{"compound": "Sc3Ti3Ru2Al4", "space_group": "I4/mmm", "method": "vdW-DF", "unit cell volume (Z = 2) [Å³]": 420.9}
{"compound": "Y3Cu3Ga8", "space_group": "Immm", "method": "r²SCAN", "unit cell volume [Å³]": 485.0, "number of formula units Z": 2}
{"compound": "CoFe", "space_group": "Pm-3m", "method": "WC", "unit cell volume (2 atoms) [Å³]": 22.22}
{"compound": "boron nitride", "space_group": "F-43m, #216", "method": "PET-OMat-S (machine-learned potential)", "unit cell volume [Å³]": 47.52, "number of formula units Z": 4}
{"compound": "brookite (titanium dioxide)", "method": "r²SCAN", "unit cell volume [Å³]": 257.3, "number of atoms in the cell": 24}
{"compound": "Al4Mg3C4S", "space_group": "R-3m, #166", "method": "r²SCAN", "unit cell volume (hexagonal axes, 36 atoms) [Å³]": 442.8}
{"compound": "Cd2Hg2ZnS5 (cadmium mercury zinc sulfide)", "space_group": "Cm, #8", "method": "GGA-PBEsol", "unit cell volume (20 atoms) [Å³]": 474.3}
{"compound": "Ni2CuSn4 intermetallic", "space_group": "R-3m, #166", "method": "r²SCAN", "unit cell volume (hexagonal axes) [Å³]": 392.0, "number of atoms in the cell": 21, "volume per atom [Å³]": 18.67}
{"compound": "TaHf3S3Se5", "space_group": "Pm, #6", "method": "PBE+D3(BJ)", "unit cell volume (12 atoms) [Å³]": 268.3}
{"compound": "AgBF6", "space_group": "C2/m, #12", "method": "r2SCAN+rVV10", "unit cell volume (Z = 4) [Å³]": 405.4}
{"compound": "Ta4Pd intermetallic", "space_group": "Fmmm, #69", "method": "MS-PBEl", "unit cell volume [Å³]": 341.4, "number of atoms in the cell": 20, "volume per atom [Å³]": 17.07}
{"compound": "Co3CuNi4 intermetallic", "space_group": "Cm, #8", "method": "GGA-PBEsol", "unit cell volume (16 atoms) [Å³]": 168.0}
{"compound": "Pb2NaSe6I", "space_group": "Fm-3m, #225", "method": "SevenNet-0 (machine-learned potential)", "unit cell volume [Å³]": 1170, "number of formula units Z": 4}
{"compound": "SnGe2SeTe2", "space_group": "P3m1, #156", "method": "PET-OMAD-S (machine-learned potential)", "unit cell volume [Å³]": 156.0, "number of atoms in the cell": 6}
{"compound": "zinc-blende BP", "space_group": "F-43m", "method": "r2SCAN+rVV10", "unit cell volume [Å³]": 92.77, "number of formula units Z": 4, "volume per atom [Å³]": 11.60}
{"compound": "TiMoSe4 (titanium molybdenum selenide)", "space_group": "P2/m, #10", "method": "r2SCAN+rVV10", "unit cell volume [Å³]": 126.8, "number of formula units Z": 1}
{"compound": "C6H3Br3", "space_group": "C2/c, #15", "method": "PET-OMAD-S+D3(BJ) (machine-learned potential)", "unit cell volume [Å³]": 726.5, "number of formula units Z": 4}
{"compound": "Ta5W4Al", "space_group": "P4/mmm", "method": "EAM (force field)", "unit cell volume [Å³]": 170.8, "number of formula units Z": 1}
{"compound": "Sc2InN (scandium indium nitride)", "space_group": "P63/mmc, #194", "method": "PET-OMat-S (machine-learned potential)", "unit cell volume (8 atoms) [Å³]": 139.3, "volume per atom [Å³]": 17.41}
{"compound": "Ag3NiAl4", "space_group": "R3", "method": "EAM (force field)", "unit cell volume (hexagonal axes, 24 atoms) [Å³]": 403.5, "volume per atom [Å³]": 16.81}
{"compound": "SnHf2S4Se2", "space_group": "P-3m1, #164", "method": "rev-vdW-DF2", "unit cell volume [Å³]": 211.5, "number of atoms in the cell": 9, "volume per atom [Å³]": 23.50}
{"compound": "strontium plumbate", "space_group": "C2/m, #12", "method": "MACE-MPA-0+D3(BJ) (machine-learned potential)", "unit cell volume (Z = 4) [Å³]": 331.6}
{"compound": "CdIn intermetallic", "space_group": "Cmmm, #65", "method": "GGA-PBE", "unit cell volume [Å³]": 299.8, "number of formula units Z": 6}
{"compound": "ZrAlSe (zirconium aluminum selenide)", "space_group": "P4/nmm, #129", "method": "HSE", "unit cell volume (6 atoms) [Å³]": 117.7}
{"compound": "YScN2 (yttrium scandium nitride)", "space_group": "P4/mmm, #123", "method": "GGA-PBEsol", "unit cell volume (Z = 1) [Å³]": 51.38}
{"compound": "SnGeSe2", "space_group": "R3m", "method": "r²SCAN", "unit cell volume (hexagonal axes) [Å³]": 311.2, "number of formula units Z": 3}
{"compound": "Sn2SiGeSe8", "space_group": "P-1, #2", "method": "r2SCAN+D3(BJ)", "unit cell volume [Å³]": 291.7, "number of formula units Z": 1}
{"compound": "Mo5Ag intermetallic", "space_group": "C2/m, #12", "method": "r²SCAN", "unit cell volume [Å³]": 190.4, "number of formula units Z": 2}
{"compound": "LiCuNi2V2O8", "space_group": "C2/m", "method": "r2SCAN+rVV10", "unit cell volume (Z = 4) [Å³]": 580.7}
{"compound": "FeCuAgNaO4", "space_group": "P3m1, #156", "method": "r2SCAN+U", "unit cell volume [Å³]": 89.76, "number of atoms in the cell": 8}
{"compound": "CaSnF6 (calcium tin fluoride)", "space_group": "R-3, #148", "method": "r2SCAN+rVV10", "unit cell volume (hexagonal axes) [Å³]": 358.8, "number of atoms in the cell": 24}
{"compound": "Na2ZnGeO4", "space_group": "C2/m", "method": "SevenNet-l3i5 (machine-learned potential)", "unit cell volume [Å³]": 173.6, "number of formula units Z": 2}